Simulation summary

orthorhombic ordered Ru₂Si₀.₅Ge₀.₅ [Pmn2₁] by DFT-LDA (remark: doubtful: it includes the strain energy of another functional's geometry) -> formation energy -0.23 eV per atom
orthorhombic Ba₂OBr₂ [Ibam] by r2SCAN+rVV10 -> rms displacement along one axis at 0 K (Ba) 0.042 Å, rms displacement along one axis at 0 K (O) 0.063 Å, rms displacement along one axis at 0 K (Br) 0.054 Å
tetragonal V₄Cr [I4/m] by DFT (PBEsol) -> density of states within about 0.2 eV of the Fermi level 1.393 states/eV per atom, shear modulus (Hill average) 40.90 GPa, Young's modulus (Hill average) 115.3 GPa, elastic constant C11 289.4 GPa, elastic constant C12 188.4 GPa, elastic constant C13 153.9 GPa
orthorhombic W₅Mo [Cmmm] by r2SCAN meta-GGA -> nearest neighbours (W–Mo) 2.74 Å, nearest neighbours (W–W) 2.74 Å
K4HBrCl2 [P2/m] by HSE06 hybrid DFT -> calculated least direct gap 5.09 eV, calculated band gap with spin-orbit coupling 4.91 eV
rhombohedral K₃Sr₃OsO₈ [R-3m] by r2SCAN meta-GGA -> net magnetic moment 0.07 μB per atom
Ni2IrGe [P4/mmm] by r2SCAN with spin–orbit coupling -> orbital moments (spins along c, Ir) 0.011 μB, orbital moments (spins along a, Ir) 0.025 μB
orthorhombic BaLaAuTeSe₂ [Cmcm], Mg substituting for La by HSE06 hybrid DFT -> transition level above valence band (0/-1) 0.03 eV, transition level below conduction band (0/-1) 1.74 eV